Computed values

## half-Heusler LiInSn
DFT (r2SCAN) results
energy above the ground-state hull: 36 meV per atom
E_coh per atom: 2.68 eV atom⁻¹
DOS(EF): 0.04 per eV per atom
bare Sommerfeld coefficient: 0.27 mJ/(mol K²)
density: 5.28 g/cm³
energy of formation including the spin-orbit interaction: -0.270 eV atom⁻¹

## cubic Ni3PdIn4 [Im-3m]
PET-OMAD-S (machine-learned potential) results
αV/3 (300 K): 18.91 ×10⁻⁶ K⁻¹
mean Gruneisen parameter ⟨γ⟩ (300 K): 2.796
isobaric heat capacity Cp at T = 300 K: 202.56 J/(mol K)
S_298.15: 328.32 J/(mol K)

## W2TeSe3 [Pm]
r2SCAN+rVV10 results
energy above the ground-state hull: 61 meV per atom
E_coh per atom: 4.99 eV atom⁻¹
DOS(EF): 0.08 per eV per atom
bare Sommerfeld coefficient: 1.14 mJ/(mol K²)
density: 8.87 g/cm³
energy of formation including the spin-orbit interaction: -0.411 eV atom⁻¹

## amorphous Fe84B10Ni6
DFT (r2SCAN) results
remark: a learned potential made the glass
vibrational contribution to the entropy at 300 K: 3.27 k_B per atom
zero-point energy (ZPE): 42.7 meV per atom

## rhombohedral BaPbTe2 [R-3m]
DFT-PBEsol results
wavenumber of the lowest-lying optical phonon at the Brillouin zone centre (negative if imaginary): 48.49 1/cm
αV/3 (300 K): 16.17 ×10⁻⁶ K⁻¹
mean Gruneisen parameter ⟨γ⟩ (300 K): 1.681
isobaric heat capacity Cp at T = 300 K: 101.00 J/(mol K)
S_298.15: 209.68 J/(mol K)

## tetragonal VGeSb [P4/nmm]
PBEsol+DMFT results
Sommerfeld parameter γ: 3.423 mJ/(mol K²)

## ZrTiSi2 [Pmn21]
PBEsol+DMFT results
Sommerfeld parameter γ: 2.800 mJ/(mol K²)

## tetragonal Ti2Co2IrPtZn2 [P-4m2]
DFT (r2SCAN) results
energy above the ground-state hull: 0.0 meV per atom
E_coh per atom: 4.92 eV atom⁻¹
DOS(EF): 0.31 per eV per atom
bare Sommerfeld coefficient: 5.84 mJ/(mol K²)
density: 11.24 g/cm³
energy of formation including the spin-orbit interaction: -0.596 eV atom⁻¹

## tetragonal BaNbO2N [P4mm]
DFT (r2SCAN) results
entropy of lattice vibrations at 50 K: 9.0 J/(mol K)
entropy of lattice vibrations at 100 K: 32.0 J/(mol K)
entropy of lattice vibrations at 200 K: 78.0 J/(mol K)
entropy of lattice vibrations at 298 K: 114.5 J/(mol K)
entropy of lattice vibrations at 600 K: 191.0 J/(mol K)
entropy of lattice vibrations at 1000 K: 252.0 J/(mol K)

## TiTaBi2 [C2/m]
PET-MAD, harmonic, at constant volume, on a structure that the potential relaxed and DFT didn't results
harmonic heat capacity at 298 K by a learned potential: 96.8 J/(mol K)

## monoclinic Ag5Al2F12 [C2/m]
DFT (r2SCAN) results
heat capacity Cv at 50 K: 124 J/(mol K)
heat capacity Cv at 100 K: 230 J/(mol K)
heat capacity Cv at 200 K: 352 J/(mol K)
heat capacity Cv at 298 K: 405 J/(mol K)
heat capacity Cv at 600 K: 454 J/(mol K)
heat capacity Cv at 1000 K: 466 J/(mol K)

## trigonal LaPdSbH [P3m1]
DFT (r2SCAN) results
energy above the ground-state hull: 0.0 meV per atom
E_coh per atom: 4.22 eV atom⁻¹
DOS(EF): 0.21 per eV per atom
bare Sommerfeld coefficient: 1.96 mJ/(mol K²)
density: 7.83 g/cm³
energy of formation including the spin-orbit interaction: -0.992 eV atom⁻¹

## rhombohedral Pd2CuIn4 [R-3m]
DFT (r2SCAN) results
energy above the ground-state hull: 111 meV per atom
E_coh per atom: 3.41 eV atom⁻¹
DOS(EF): 0.40 per eV per atom
bare Sommerfeld coefficient: 6.65 mJ/(mol K²)
density: 8.44 g/cm³

## monoclinic Na3Cd2HfO6 [C2/m]
DFT (r2SCAN) results
energy above the ground-state hull: 58 meV per atom
E_coh per atom: 4.38 eV atom⁻¹
DOS(EF): 0.30 per eV per atom
bare Sommerfeld coefficient: 8.5 mJ/(mol K²)
density: 6.20 g/cm³
energy of formation including the spin-orbit interaction: -1.983 eV atom⁻¹

## amorphous Si29In20Te51
r2SCAN+rVV10 results
remark: a learned potential made the glass
vibrational contribution to the entropy at 300 K: 5.09 k_B per atom
zero-point energy (ZPE): 28.8 meV per atom

## tetragonal ZnInGa6 [P4/mmm]
DFT (r2SCAN) results
energy above the ground-state hull: 137 meV per atom
E_coh per atom: 2.48 eV atom⁻¹
DOS(EF): 0.35 per eV per atom
bare Sommerfeld coefficient: 6.64 mJ/(mol K²)
density: 6.71 g/cm³

## cubic TaW [Fd-3m]
DFT (r2SCAN) results
isobaric heat capacity at 300 K: 49.2 J/(mol K)
specific heat (300 K): 0.135 J/(g K)
molar electronic heat capacity Ce: 1.0 J/(mol K)

## tetragonal Sc2MgIr [P4/mmm]
DFT (r2SCAN) results
energy above the ground-state hull: 51 meV per atom
E_coh per atom: 4.82 eV atom⁻¹
DOS(EF): 0.64 per eV per atom
bare Sommerfeld coefficient: 6.08 mJ/(mol K²)
density: 6.39 g/cm³
energy of formation including the spin-orbit interaction: -0.588 eV atom⁻¹

## hexagonal La6PtAs2 [P-62m]
r2SCAN+rVV10 results
energy above the ground-state hull: 68 meV per atom
E_coh per atom: 5.23 eV atom⁻¹
DOS(EF): 0.79 per eV per atom
bare Sommerfeld coefficient: 16.74 mJ/(mol K²)
density: 7.69 g/cm³
energy of formation including the spin-orbit interaction: -1.046 eV atom⁻¹

## Zr8Co2Rh [C2/m]
DFT (r2SCAN) results
energy above the ground-state hull: 66 meV per atom
E_coh per atom: 5.70 eV atom⁻¹
DOS(EF): 0.65 per eV per atom
bare Sommerfeld coefficient: 16.9 mJ/(mol K²)
density: 7.25 g/cm³

## tetragonal YB4 [P4/mbm]
DFT (r2SCAN) results
heat capacity Cv at 50 K: 6.5 J/(mol K)
heat capacity Cv at 100 K: 21.0 J/(mol K)
heat capacity Cv at 200 K: 48.5 J/(mol K)
heat capacity Cv at 298 K: 71.5 J/(mol K)
heat capacity Cv at 600 K: 104.5 J/(mol K)
heat capacity Cv at 1000 K: 116.5 J/(mol K)

## DyCo3B2 [P6/mmm]
DFT (r2SCAN) results
entropy of lattice vibrations at 50 K: 7.2 J/(mol K)
entropy of lattice vibrations at 100 K: 32.4 J/(mol K)
entropy of lattice vibrations at 200 K: 86.4 J/(mol K)
entropy of lattice vibrations at 298 K: 130.8 J/(mol K)
entropy of lattice vibrations at 600 K: 223.8 J/(mol K)
entropy of lattice vibrations at 1000 K: 297.6 J/(mol K)

## orthorhombic BaZnGa [Imm2]
DFT (r2SCAN) results
energy above the ground-state hull: 42 meV per atom
E_coh per atom: 2.49 eV atom⁻¹
DOS(EF): 0.43 per eV per atom
bare Sommerfeld coefficient: 3.03 mJ/(mol K²)
density: 5.73 g/cm³

## Mo3N [P-6m2]
PBEsol+DMFT results
Sommerfeld parameter γ: 13.640 mJ/(mol K²)